Formula	Space group	Case	Theory	Remark	Result
Zr₂TiSnO₈	P2, monoclinic	CB electrons	HSE06 + SOC	-	Seebeck coefficient S at room temperature and doping concentration 1e+18 cm⁻³ -675 μV K⁻¹; Seebeck coefficient S at room temperature and doping concentration 1e+19 cm⁻³ -477 μV K⁻¹; Seebeck coefficient S at room temperature and doping concentration 1e+20 cm⁻³ -282 μV K⁻¹; Seebeck coefficient S at room temperature and doping concentration 1e+21 cm⁻³ -108 μV K⁻¹
LaInWO₆	P3̄1c, trigonal	p-type transport	HSE06 + SOC	The holes are so heavy that they may hop rather than move in bands, which the calculation assumes	Seebeck coefficient S at room temperature and doping concentration 1e+18 cm⁻³ 755 μV K⁻¹; Seebeck coefficient S at room temperature and doping concentration 1e+19 cm⁻³ 556 μV K⁻¹; Seebeck coefficient S at room temperature and doping concentration 1e+20 cm⁻³ 359 μV K⁻¹; Seebeck coefficient S at room temperature and doping concentration 1e+21 cm⁻³ 171 μV K⁻¹
Ba8Bi4OF2	I4/mmm	holes	HSE06 + SOC	-	Seebeck coefficient S at room temperature and doping concentration 1e+18 cm⁻³ 338 μV K⁻¹; Seebeck coefficient S at room temperature and doping concentration 1e+19 cm⁻³ 161 μV K⁻¹; Seebeck coefficient S at room temperature and doping concentration 1e+20 cm⁻³ 49 μV K⁻¹
Zn₂TeSe	P4̄m2, tetragonal	p-type transport	r2SCAN + SOC	-	Seebeck coefficient S at room temperature and doping concentration 1e+18 cm⁻³ 390 μV K⁻¹; Seebeck coefficient S at room temperature and doping concentration 1e+19 cm⁻³ 216 μV K⁻¹; Seebeck coefficient S at room temperature and doping concentration 1e+20 cm⁻³ 108 μV K⁻¹; Seebeck coefficient S at room temperature and doping concentration 1e+21 cm⁻³ 35 μV K⁻¹
WNiP₂	P6₃/mmc, hexagonal	p-type transport	r2SCAN + SOC	The undoped crystal's own electrons and holes change the coefficient by 10 μV/K or more up to 10²¹ per cm³ at 300 K, up to 10²¹ at 600 K and up to 10²¹ at 900 K, and the second set's often at heavier doping and lower temperature too. Those values, of which some even have their sign reversed, hang on the overlap, and on giving electrons and holes the same relaxation time. r2SCAN can close a real gap. HSE06 gives these bands no gap	Seebeck coefficient S at room temperature and doping concentration 1e+18 cm⁻³ -2 μV K⁻¹; Seebeck coefficient S at room temperature and doping concentration 1e+19 cm⁻³ -2 μV K⁻¹; Seebeck coefficient S at room temperature and doping concentration 1e+20 cm⁻³ -2 μV K⁻¹
Lu(SeO₃)F	P2₁/m, monoclinic	p-type transport	r2SCAN + SOC	-	Seebeck coefficient S at room temperature and doping concentration 1e+18 cm⁻³ 690 μV K⁻¹; Seebeck coefficient S at room temperature and doping concentration 1e+19 cm⁻³ 491 μV K⁻¹; Seebeck coefficient S at room temperature and doping concentration 1e+20 cm⁻³ 294 μV K⁻¹; Seebeck coefficient S at room temperature and doping concentration 1e+21 cm⁻³ 111 μV K⁻¹
BaUSi₂O₈	Cmcm, orthorhombic	CB electrons	r2SCAN + SOC	The electrons are so heavy that they may hop rather than move in bands, which the calculation assumes	Seebeck coefficient S at room temperature and doping concentration 1e+18 cm⁻³ -792 μV K⁻¹; Seebeck coefficient S at room temperature and doping concentration 1e+19 cm⁻³ -594 μV K⁻¹; Seebeck coefficient S at room temperature and doping concentration 1e+20 cm⁻³ -394 μV K⁻¹; Seebeck coefficient S at room temperature and doping concentration 1e+21 cm⁻³ -189 μV K⁻¹
Ba2AuInO4	P4/mmm	holes	HSE06 + SOC	-	Seebeck coefficient S at room temperature and doping concentration 1e+18 cm⁻³ 479 μV K⁻¹
AgAlP2S6	C2	electrons	r2SCAN + SOC	-	Seebeck coefficient S at room temperature and doping concentration 1e+18 cm⁻³ -394 μV K⁻¹; Seebeck coefficient S at room temperature and doping concentration 1e+19 cm⁻³ -205 μV K⁻¹; Seebeck coefficient S at room temperature and doping concentration 1e+20 cm⁻³ -67 μV K⁻¹; Seebeck coefficient S at room temperature and doping concentration 1e+21 cm⁻³ -75 μV K⁻¹
In₂SiTe	I4̄2d, tetragonal	p-type transport	HSE06 + SOC	-	Seebeck coefficient S at room temperature and doping concentration 1e+18 cm⁻³ 384 μV K⁻¹; Seebeck coefficient S at room temperature and doping concentration 1e+19 cm⁻³ 219 μV K⁻¹; Seebeck coefficient S at room temperature and doping concentration 1e+20 cm⁻³ 101 μV K⁻¹; Seebeck coefficient S at room temperature and doping concentration 1e+21 cm⁻³ 34 μV K⁻¹
Gd2S3-type Y₂O₃	-	CB electrons	HSE06 + SOC	-	Seebeck coefficient S at room temperature and doping concentration 1e+18 cm⁻³ -438 μV K⁻¹; Seebeck coefficient S at room temperature and doping concentration 1e+19 cm⁻³ -246 μV K⁻¹; Seebeck coefficient S at room temperature and doping concentration 1e+20 cm⁻³ -89 μV K⁻¹; Seebeck coefficient S at room temperature and doping concentration 1e+21 cm⁻³ -20 μV K⁻¹
BaMg4Ge3	P4/mmm	electrons	r2SCAN + SOC	The undoped crystal's own electrons and holes change the coefficient by 10 μV/K or more up to 10²⁰ per cm³ at 300 K, up to 10²⁰ at 600 K and up to 10²⁰ at 900 K, and the second set's often at heavier doping and lower temperature too. Those values, of which some even have their sign reversed, hang on the overlap, and on giving electrons and holes the same relaxation time. r2SCAN can close a real gap. HSE06 gives these bands no gap	Seebeck coefficient S at room temperature and doping concentration 1e+18 cm⁻³ 31 μV K⁻¹; Seebeck coefficient S at room temperature and doping concentration 1e+19 cm⁻³ 30 μV K⁻¹; Seebeck coefficient S at room temperature and doping concentration 1e+20 cm⁻³ 10 μV K⁻¹; Seebeck coefficient S at room temperature and doping concentration 1e+21 cm⁻³ -21 μV K⁻¹
KLiTe	P4/nmm	holes	HSE06 + SOC	-	Seebeck coefficient S at room temperature and doping concentration 1e+18 cm⁻³ 532 μV K⁻¹; Seebeck coefficient S at room temperature and doping concentration 1e+19 cm⁻³ 334 μV K⁻¹; Seebeck coefficient S at room temperature and doping concentration 1e+20 cm⁻³ 144 μV K⁻¹; Seebeck coefficient S at room temperature and doping concentration 1e+21 cm⁻³ 51 μV K⁻¹
HgCdTe₂	Cm, monoclinic	CB electrons	HSE06 + SOC	-	Seebeck coefficient S at room temperature and doping concentration 1e+18 cm⁻³ -131 μV K⁻¹; Seebeck coefficient S at room temperature and doping concentration 1e+19 cm⁻³ -42 μV K⁻¹
GeOF₂	Pnna, orthorhombic	CB electrons	HSE06 + SOC	-	Seebeck coefficient S at room temperature and doping concentration 1e+18 cm⁻³ -430 μV K⁻¹; Seebeck coefficient S at room temperature and doping concentration 1e+19 cm⁻³ -237 μV K⁻¹; Seebeck coefficient S at room temperature and doping concentration 1e+20 cm⁻³ -83 μV K⁻¹
Ca₂ZnSb₂	Cmc2₁, orthorhombic	CB electrons	r2SCAN + SOC	The undoped crystal's own electrons and holes change the coefficient by 10 μV/K or more up to 10¹⁸ per cm³ at 600 K and up to 10¹⁹ at 900 K, and the second set's often at heavier doping and lower temperature too. Those values hang on the gap, and on giving electrons and holes the same relaxation time. r2SCAN usually makes a gap too narrow. HSE06 gives these bands a gap of 0.49 eV	Seebeck coefficient S at room temperature and doping concentration 1e+18 cm⁻³ -390 μV K⁻¹; Seebeck coefficient S at room temperature and doping concentration 1e+19 cm⁻³ -200 μV K⁻¹; Seebeck coefficient S at room temperature and doping concentration 1e+20 cm⁻³ -62 μV K⁻¹
BiCdO₂Cl	P2₁/m, monoclinic	p-type transport	r2SCAN + SOC	-	Seebeck coefficient S at room temperature and doping concentration 1e+18 cm⁻³ 661 μV K⁻¹; Seebeck coefficient S at room temperature and doping concentration 1e+19 cm⁻³ 464 μV K⁻¹; Seebeck coefficient S at room temperature and doping concentration 1e+20 cm⁻³ 272 μV K⁻¹; Seebeck coefficient S at room temperature and doping concentration 1e+21 cm⁻³ 116 μV K⁻¹
LiMg₂Ga	Fm3̄m, cubic	CB electrons	HSE06 + SOC	-	Seebeck coefficient S at room temperature and doping concentration 1e+18 cm⁻³ -4 μV K⁻¹; Seebeck coefficient S at room temperature and doping concentration 1e+19 cm⁻³ -4 μV K⁻¹; Seebeck coefficient S at room temperature and doping concentration 1e+20 cm⁻³ -4 μV K⁻¹; Seebeck coefficient S at room temperature and doping concentration 1e+21 cm⁻³ -7 μV K⁻¹
SrAs₂O₆	P3̄1m, trigonal	CB electrons	r2SCAN + SOC	-	Seebeck coefficient S at room temperature and doping concentration 1e+18 cm⁻³ -398 μV K⁻¹; Seebeck coefficient S at room temperature and doping concentration 1e+19 cm⁻³ -208 μV K⁻¹; Seebeck coefficient S at room temperature and doping concentration 1e+20 cm⁻³ -66 μV K⁻¹
HfZrGe₂O₈	I4̄m2, tetragonal	CB electrons	r2SCAN + SOC	-	Seebeck coefficient S at room temperature and doping concentration 1e+18 cm⁻³ -418 μV K⁻¹; Seebeck coefficient S at room temperature and doping concentration 1e+19 cm⁻³ -226 μV K⁻¹; Seebeck coefficient S at room temperature and doping concentration 1e+20 cm⁻³ -77 μV K⁻¹; Seebeck coefficient S at room temperature and doping concentration 1e+21 cm⁻³ -45 μV K⁻¹
Ba₂HfS₄	I4/mmm, tetragonal	p-type transport	r2SCAN + SOC	The undoped crystal's own electrons and holes change the coefficient by 10 μV/K or more up to 10¹⁸ per cm³ at 900 K, and the second set's often at heavier doping and lower temperature too. Those values hang on the gap, and on giving electrons and holes the same relaxation time. r2SCAN usually makes a gap too narrow. HSE06 gives these bands a gap of 1.62 eV	Seebeck coefficient S at room temperature and doping concentration 1e+18 cm⁻³ 607 μV K⁻¹; Seebeck coefficient S at room temperature and doping concentration 1e+19 cm⁻³ 410 μV K⁻¹; Seebeck coefficient S at room temperature and doping concentration 1e+20 cm⁻³ 225 μV K⁻¹; Seebeck coefficient S at room temperature and doping concentration 1e+21 cm⁻³ 103 μV K⁻¹
Ba₃ZnO₄	R3̄c, rhombohedral	p-type transport	HSE06 + SOC	-	Seebeck coefficient S at room temperature and doping concentration 1e+18 cm⁻³ 662 μV K⁻¹; Seebeck coefficient S at room temperature and doping concentration 1e+19 cm⁻³ 465 μV K⁻¹; Seebeck coefficient S at room temperature and doping concentration 1e+20 cm⁻³ 273 μV K⁻¹; Seebeck coefficient S at room temperature and doping concentration 1e+21 cm⁻³ 108 μV K⁻¹
MgZn₂P₂	P3̄m1, trigonal	p-type transport	HSE06 + SOC	-	Seebeck coefficient S at room temperature and doping concentration 1e+18 cm⁻³ 526 μV K⁻¹; Seebeck coefficient S at room temperature and doping concentration 1e+19 cm⁻³ 333 μV K⁻¹; Seebeck coefficient S at room temperature and doping concentration 1e+20 cm⁻³ 176 μV K⁻¹; Seebeck coefficient S at room temperature and doping concentration 1e+21 cm⁻³ 42 μV K⁻¹
Hg₂GeO₄	Fddd, orthorhombic	p-type transport	HSE06 + SOC	-	Seebeck coefficient S at room temperature and doping concentration 1e+18 cm⁻³ 732 μV K⁻¹; Seebeck coefficient S at room temperature and doping concentration 1e+19 cm⁻³ 534 μV K⁻¹; Seebeck coefficient S at room temperature and doping concentration 1e+20 cm⁻³ 341 μV K⁻¹; Seebeck coefficient S at room temperature and doping concentration 1e+21 cm⁻³ 168 μV K⁻¹